According to PET-OMat-S (machine-learned potential), omega-titanium has a volume of the conventional unit cell (3 atoms) of 51.42 Å³.
At the r2SCAN+U level, Tl2MnPdCl6 (C2) shows a cell volume V (40 atoms) of 988.4 Å³ and a volume per atom of 24.71 Å³.
At the r2SCANh level, Cu2CdSiTeS3 (Cm) shows a unit cell volume of 337.6 Å³ and a number of atoms in the cell of 16.
According to PBEsol, Co9Pd5 (P3m1) has a unit cell volume of 169.3 Å³ and a number of formula units Z of 1.
According to r2SCAN+rVV10, NaCu2NbS4 (Ama2) has a volume of the conventional unit cell of 720.6 Å³ and a number of atoms in the cell of 32.
According to SevenNet-l3i5 (machine-learned potential), LaTi2BiO6 (Cm) has a cell volume of 255.2 Å³ and a number of atoms in the cell of 20.
According to r2SCAN, LaPdCuZn (R3m) has a unit-cell volume (hexagonal axes, 12 atoms) of 240.6 Å³ and a volume per atom of 20.05 Å³.
According to PET-OMat-S (machine-learned potential), AgCo3 (Pm-3m) has a unit cell volume of 50.38 Å³, a number of formula units Z of 1 and a volume per atom of 12.60 Å³.
According to r2SCAN+rVV10, Li3Cd28VSe32 (P-43m) has a volume of the unit cell of 1774 Å³, a number of atoms in the cell of 64 and a volume per atom of 27.72 Å³.
According to PBEsol, HfCu2Zn (Fm-3m) has a unit cell volume of 225.5 Å³ and a number of atoms in the cell of 16.
According to PBE+D3(BJ), Li3Ag (Fm-3m) has a conventional cell volume (16 atoms) of 246.4 Å³.
According to PBEsol, Pb2GeSiO8 (P-4m2) has a volume of the conventional unit cell of 305.4 Å³ and a number of formula units Z of 1.
According to r2SCAN+rVV10, cesium uranyl bromide (Cs2UO2Br4) (P2_1/c) has a unit-cell volume (18 atoms) of 589.7 Å³ and a volume per atom of 32.76 Å³.
At the r2SCANh level, orthorhombic ferric molybdate shows a conventional cell volume of 1113 Å³ and a number of formula units Z of 4.
According to r2SCAN, Cs2As3 (Fmmm) has a unit cell volume (Z = 8) of 1624 Å³.
At the r2SCAN level, BaGa2Se4 (Cccm) shows a conventional cell volume (28 atoms) of 823.5 Å³.
According to HSE06, CdGaAlSSe3 (P1) has a unit cell volume of 178.5 Å³ and a number of atoms in the cell of 7.
According to r2SCAN, BaO (P42/mnm) has a unit cell volume of 216.3 Å³ and a number of formula units Z of 4.
According to r2SCAN, VO2 (Pbcn) has a unit cell volume (12 atoms) of 116.3 Å³.
According to PBEsol, Ru2AgCu5 (P4/mmm) has a unit cell volume (8 atoms) of 101.3 Å³.
At the PBE+D3(BJ) level, ReMoS2Te2 (P3m1) shows a cell volume V of 121.9 Å³ and a number of atoms in the cell of 6.
At the HSE06 level, MgLa2Ag (Fm-3m) shows a unit cell volume of 482.1 Å³, a number of formula units Z of 4 and a volume per atom of 30.13 Å³.
According to PBEsol, MoIr (Pnma) has a conventional cell volume (16 atoms) of 233.0 Å³.
At the r2SCAN+rVV10 level, Ag2InBSe4 (I-4) shows a volume of the unit cell (Z = 2) of 369.8 Å³.